crystal  space group  method  result
K4La3NpS8  R-3m  r2SCAN+rVV10  magnetic moment at the Np site 3.65 μ_B
Ni$_3$Rh$_3$Ir$_2$  C2/m, No. 12  DFT (r2SCAN)  magnetic moment at the Ir site 0.24 μ_B
LaY6Sc2  P-62m  DFT (r2SCAN)  magnetic moment at the La site 0.42 μ_B; magnetic moment at the Sc site 0.31 μ_B
AcNiReO$_6$  P312, No. 149  r2SCAN+U  magnetic moment at the Ni site 1.67 μ_B; magnetic moment at the O site 0.04 μ_B
Nb$_2$Fe$_3$Co  R$\bar{3}$m, No. 166  DFT (r2SCAN)  magnetic moment at the Nb site 0.10 μ_B; magnetic moment at the Fe site 2.63 μ_B; magnetic moment at the Co site 1.80 μ_B
SnV$_2$O$_6$  C2/m, No. 12  DFT (r2SCAN)  magnetic moment at the V site 0.76 μ_B
Ca$_2$NiSbO$_6$  P2$_1$/m, No. 11  r2SCAN+U  magnetic moment at the Ni site 1.28 μ_B
Co$_2$Pt  Pnma, No. 62  DFT (r2SCAN)  magnetic moment at the Pt site 0.34 μ_B
Cu$_2$V$_6$O$_{15}$  P$\bar{1}$, No. 2  DFT (r2SCAN)  magnetic moment at the Cu site -0.02 μ_B
PaNpPu$_2$S$_4$  P2/m, No. 10  DFT (r2SCAN)  magnetic moment at the Pa site -0.73 μ_B; magnetic moment at the Np site 3.68 μ_B
Sr$_2$RuRhSi$_2$  P$\bar{4}$m2, No. 115  DFT (r2SCAN)  magnetic moment at the Sr site 0.06 μ_B
MnNi$_4$Pd  F$\bar{4}$3m, No. 216  DFT (r2SCAN)  magnetic moment at the Mn site 4.00 μ_B; magnetic moment at the Ni site 0.68 μ_B; magnetic moment at the Pd site 0.12 μ_B
Sc$_2$HfAl  P4/mmm, No. 123  DFT (r2SCAN)  magnetic moment at the Sc site 0.33 μ_B; magnetic moment at the Hf site 0.49 μ_B; magnetic moment at the Al site -0.04 μ_B
TiFeNi$_6$  P4/mmm, No. 123  DFT (r2SCAN)  magnetic moment at the Ti site -0.15 μ_B; magnetic moment at the Fe site 3.30 μ_B
Cs$_3$CeNp$_3$S$_8$  R$\bar{3}$m, No. 166  r2SCAN+rVV10  magnetic moment at the Ce site 0.80 μ_B; magnetic moment at the Np site 3.48 μ_B
rhombohedral ULa₃K₃Te₈  R-3m  r2SCAN+rVV10  magnetic moment at the U site 2.16 μ_B
Y$_3$NbFe$_8$  R3m, No. 160  DFT (r2SCAN)  magnetic moment at the Nb site -1.45 μ_B
PbInMoF$_6$  P$\bar{3}$1c, No. 163  r2SCAN+U  magnetic moment at the Mo site 1.76 μ_B
Cr2CoB2  P4/mbm  DFT (r2SCAN)  magnetic moment at the Cr site 1.52 μ_B; magnetic moment at the Co site 1.73 μ_B; magnetic moment at the B site -0.12 μ_B
NiFeN  P4/mmm, No. 123  DFT (r2SCAN)  magnetic moment at the Fe site 2.65 μ_B; magnetic moment at the N site 0.09 μ_B
CoMnSe4  P2/m  r2SCAN+rVV10  magnetic moment at the Co site -0.08 μ_B; magnetic moment at the Mn site 3.16 μ_B
Cs2AgGdBr6  Fm-3m  r2SCAN+rVV10  magnetic moment at the Gd site 6.96 μ_B
EuI3O9  P21/c  DFT (r2SCAN)  magnetic moment at the Eu site 5.98 μ_B
NbNi$_{15}$Cu$_4$  P4/mmm, No. 123  DFT (r2SCAN)  magnetic moment at the Nb site -0.06 μ_B
La$_2$NiRh$_4$Sn$_3$  P$\bar{4}$m2, No. 115  DFT (r2SCAN)  magnetic moment at the Ni site 0.56 μ_B
MgCoZn$_2$  I4/mmm, No. 139  DFT (r2SCAN)  magnetic moment at the Co site 1.38 μ_B; magnetic moment at the Zn site -0.04 μ_B
Pb$_2$MnAlO$_2$(BO$_3$)$_2$  P2$_1$/c, No. 14  r2SCAN+U  magnetic moment at the Mn site 3.30 μ_B
MgCoIn$_2$  Cmcm, No. 63  DFT (r2SCAN)  magnetic moment at the Mg site -0.04 μ_B; magnetic moment at the Co site 1.29 μ_B
Ba5AuO  C2/c  DFT (r2SCAN)  magnetic moment at the Au site -0.03 μ_B
double perovskite NaBa$_2$OsO$_6$  -  DFT (r2SCAN)  magnetic moment at the Os site 0.44 μ_B; magnetic moment at the O site 0.03 μ_B
NaCaNi  P$\bar{3}$m1, No. 164  DFT (r2SCAN)  magnetic moment at the Ni site 0.22 μ_B
Rb2Cr(SO4)2·6H2O  P21/c  r2SCAN+U  magnetic moment at the Cr site 3.17 μ_B